rock-salt ZrN (Fm-3m) by r²SCAN → r2SCAN pairing gap variation over the Fermi surface, with spin-orbit correction if any 46 %, r2SCAN London penetration depth λ_L in the clean limit, including any SOC correction 30 nm, clean-limit coherence length (r2SCAN, with any SOC correction) 56 nm, electron–phonon coupling constant times mean square phonon energy (r2SCAN, including any spin–orbit correction) 1221 meV², logarithmic moment ω_log of the Eliashberg spectral function at the r2SCAN level, after any spin-orbit correction 29.4 meV, B_c(0 K) 149 mT